First-principles data

| Formula | Symmetry | Method | Frequency of the highest polar LO mode [cm-1] |
|---|---|---|---|
| cubic Rb3SbS3 | P2_13 | r²SCAN and r²SCAN+rVV10 | 343 |
| ScRuSbO6 | P42nm | r²SCAN and HSE06 | 792 |
| orthorhombic SrZnOS | Cmc2_1 | DFT-r2SCAN | 604 |
| trigonal InGaTeO6 | P-31c | DFT-r2SCAN | 754 |
| BaAg(CO3)2 | C2/c | r²SCAN and HSE06 | 1549 |
| Mg14ZnCoO16 | Pmmm | r²SCAN+U and HSE06 | 708 |
| monoclinic ZrVSi2O7 | C2 | r²SCAN+U and HSE06 | 1248 |
| triclinic ZnTaO3 | P-1 | DFT-r2SCAN | 829 |
| monoclinic Na4Li5(BO3)3 | C2/c | DFT-r2SCAN | 1367 |
| trigonal BS | P-3m1 | r²SCAN and r²SCAN+rVV10 | 707 |
| chenite (Pb4Cu(SO4)2(OH)6) | - | r²SCAN and HSE06 | 3727 |
| trigonal Tl2TiF6 | P-3m1 | DFT-r2SCAN | 642 |
| rhombohedral Sr3MgIrO6 | R-3c | PBEsol+U | 635 |
| monoclinic Ba3TeO6 | P2_1/c | DFT-r2SCAN | 682 |
| orthorhombic CaGa2S4 | Cccm | DFT-r2SCAN | 391 |
| Cd2Os(CN)6 | P-31m | DFT-r2SCAN | 2111 |
| NASICON-type RbZr2(AsO4)3 | - | DFT-r2SCAN | 1009 |
| monoclinic Ca3Cu3(AsO4)4 | P2_1/c | r²SCAN and HSE06 | 936 |
| monoclinic LiMo2SbO8 | C2/c | DFT-r2SCAN | 956 |
| Cd2ZnSe2S | Cmc21 | r²SCAN and r²SCAN+rVV10 | 322 |
| triclinic ZnIn2TeS3 | P1 | r²SCAN and r²SCAN+rVV10 | 340 |
| Ni3Se4O10Cl2 | C2/m | r²SCAN+U and HSE06 | 910 |
| hexagonal Na3Ca3InP4 | P6_3mc | DFT-r2SCAN | 348 |
| La2O2Se | I4/mmm | DFT-r2SCAN | 549 |